HSE06+D3 run on In2Se3Tl2 (space group P-62m) finished: total spin moment = 0.00 μB/formula unit
PBEsol run on perovskite-type CErRh3 (remark: doubtful: the run may have ended in a false, metastable or unconverged electronic or spin state; other calculations of this phase find no net moment) finished: total spin moment = 2.81 μB/formula unit
r²SCAN run on B144Mg16N15P (space group R3m) finished: total spin moment = 0.00 μB/formula unit
PBE run on Co2FePd (space group P-6m2) (remark: another spin order may be lower) finished: total spin moment = 6.19 μB/formula unit
rev-vdW-DF2 run on As7F48N8S16Sb (space group C2/m) finished: total spin moment = 0.00 μB/formula unit
r2SCAN+rVV10 run on MoO5Te (space group P2_1) finished: total spin moment = 0.00 μB/formula unit
PBE run on cubic perovskite potassium iron(II) fluoride (remark: not the ground state) finished: total spin moment = 0.00 μB/formula unit
r2SCAN+U run on F48LaV15 (space group P-1) finished: total spin moment = 30.00 μB/formula unit
r²SCAN run on Ag2SnSeS2 (space group Cmc21) finished: total spin moment = 0.00 μB/formula unit
r²SCAN run on CsKZrF6 (space group F-43m) finished: total spin moment = 0.00 μB/formula unit
PBEsol run on cubic Laves phase GdPt2 (remark: in its own antiferromagnetic order) finished: total spin moment = 0.00 μB/formula unit
HSE06 run on NaInSi2O6 (space group C2/c) finished: total spin moment = 0.00 μB/formula unit
r²SCAN run on NiScSr (space group Cmcm) finished: total spin moment = 0.00 μB/formula unit
r2SCAN+U run on BBaCuO5Tb (space group P4bm) (remark: 4f moments left out) finished: total spin moment = 0.00 μB/formula unit
r²SCAN run on AlBe2LiO4 (space group I-4) finished: total spin moment = 0.00 μB/formula unit
PBE run on BeMgRh (space group Pnma) finished: total spin moment = 0.00 μB/formula unit
r²SCAN run on F4KOV (space group Pna2_1) finished: total spin moment = 0.00 μB/formula unit
r²SCAN run on CdSnSr (space group P6_3mc) finished: total spin moment = 0.00 μB/formula unit
r²SCAN run on Cu2MgO4Ti (space group C2/c) finished: total spin moment = 0.00 μB/formula unit
HSEsol run on Pt3Rb2Se4 (space group R-3m) finished: total spin moment = 0.00 μB/formula unit
r2SCAN+rVV10 run on CsPbSb (space group Imm2) finished: total spin moment = 0.00 μB/formula unit
r²SCAN run on Si3As4S12 (space group P-43m) finished: total spin moment = 0.00 μB/formula unit
PBEsol run on Ru2Ir4CoCu (space group C222) (remark: doubtful) finished: total spin moment = 0.28 μB/formula unit
r²SCAN run on nickel(III) oxide (Ni2O3) (space group R-3c) finished: total spin moment = 4.0 μB/formula unit